At the hybrid DFT (HSE06) level, BaSrCa₃O₅ [Cm] (remark: doubtful: it includes the strain energy of another functional's geometry) shows an excess enthalpy over a mechanical mixture of C2/m BaSr₄O₅ and C2/m BaCa₄O₅ of 11.11 meV/atom.